First-principles data

We ran r²SCAN+rVV10 on MoBr2F in C2/m and found that its net magnetic moment is 0.00 μB per formula unit. When rhombohedral neodymium aluminum oxide is calculated with r²SCAN+rVV10 (remark: 4f moments left out), the total spin moment per formula unit is 0.00 μB. We ran optPBE-vdW on CoIr6Ru5 in Immm (remark: other calculations of this phase find no net moment) and found that its net moment per formula unit is 0.97 μB. When AlTeI in Pnma is calculated with HSE06, the total spin moment is 0.00 μB per formula unit. When Ni7LuO12 in Im-3 is calculated with r2SCAN, the net magnetic moment is 6.99 μB per formula unit. When LaPtCu in P-62m is calculated with r2SCAN, the total magnetic moment is 0.00 μB/formula unit. We ran r2SCAN on sodium technetate(VII) in I-42m and found that its net magnetisation is 0.00 μB per formula unit. We ran r2SCAN on TaThAcO6 in Cmc2_1 and found that its net magnetic moment is 0.00 μB per formula unit. We ran r²SCAN+rVV10 on ScYSe3 in Pnma and found that its magnetic moment is 0.00 μB/formula unit. We ran r²SCAN+rVV10 on fluorite-type strontium dichloride and found that its magnetic moment is 0.00 μB per formula unit. We ran r2SCAN on MnCo in Pm-3m and found that its total magnetic moment per formula unit is 4.05 μB. We ran r²SCAN+rVV10 on ThTl2Po3 in C2/m and found that its total spin moment per formula unit is 0.00 μB. We ran HSE06 on Hf3MnPd12 in P4/mmm (remark: another spin order may be lower) and found that its magnetic moment is 4.77 μB/formula unit. We ran r2SCAN on NiMn2Rb2O4 in C2/c and found that its total spin moment is 0.00 μB per formula unit. We ran HSE06 on OsMn2Si in F-43m (remark: not the ground state) and found that its net moment m per formula unit is 8.00 Bohr magnetons. When Ag16Cd7Ge8MoTe8Se24 in Cm is calculated with r²SCAN+rVV10 (remark: the magnetic order is undecided), the total spin moment per formula unit is 0.00 μB. When BaLaSbO5 in P-1 is calculated with r2SCAN, the magnetic moment is 0.00 μB per formula unit. When Au8Cu2Li in C2/m is calculated with r²SCAN+rVV10, the magnetic moment per formula unit is 0.00 μB. We ran r2SCAN on m-lithium zirconium oxide and found that its net moment is 0.00 μB/formula unit. We ran HSE06 on CsSbO4H4 in C2 and found that its magnetic moment per formula unit is 0.00 μB. When Ta5C3N3 in C2/m is calculated with PBEsol, the net magnetic moment is 0.00 μB/formula unit. When CrC in I41/amd is calculated with PBEsol (remark: doubtful: the cell's symmetry or starting geometry may have kept it from a lower structure; another spin order may be lower), the net moment m per formula unit is 0.53 Bohr magnetons. When GaNi2Co in P4/mmm is calculated with PBEsol, the net moment m per formula unit is 1.87 Bohr magnetons. When NiCoFe2 in Cmmm is calculated with TPSS (remark: another spin order may be lower), the net moment m per formula unit is 7.33 Bohr magnetons. When YPtBi in F-43m is calculated with PBE, the magnetic moment per formula unit is 0.00 μB. When Mn2BaP2 in I4/mmm is calculated with HSE06+D3 (remark: in its own antiferromagnetic order), the total magnetic moment is 0.00 μB/formula unit. We ran r²SCAN+rVV10 on Np2URb3S6 in C2/m and found that its net moment m per formula unit is 11.00 Bohr magnetons. When NH4InBr2 in P-4m2 is calculated with r²SCAN+rVV10, the total magnetic moment per formula unit is 0.00 μB. When Ge6Si6PoS23 in P1 is calculated with r²SCANh, the magnetic moment is 0.00 μB per formula unit. When copper dichloride in Pnnm is calculated with r²SCAN+rVV10, the magnetic moment is 0.00 μB/formula unit. When Hf2NbCr3N6 in P3m1 is calculated with PBEsol (remark: another spin order may be lower), the total magnetic moment is 7.19 μB per formula unit. We ran PBEsol on NP-SnPdLa and found that its net magnetic moment is 0.00 μB/formula unit.